Simulation summary

Sn2ZnSr in No. 11; G0W0 from HSE06 with spin-orbit coupling; classification margin from one-shot GW: 0.08 eV